Task: estimate the HSE06+D3 result for tetragonal SbOCl in P4/nmm, tetragonal.
Answer: cell volume 107.7 Å³, number of atoms in the cell 6 and volume per atom 17.96 Å³

Q: What does r2SCAN+rVV10 give for orthorhombic SnTe in Pnma, orthorhombic?
A: The cell volume is 259.1 Å³ and the number of formula units Z is 4.

Task: estimate the r²SCAN result for hexagonal La2Pd6Ge3 in P-62m, hexagonal.
Answer: cell volume (11 atoms) 213.3 Å³

Task: estimate the GGA-PBEsol result for cubic Co2FeAl in Fm-3m, cubic.
Answer: cell volume (Z = 4) 179.6 Å³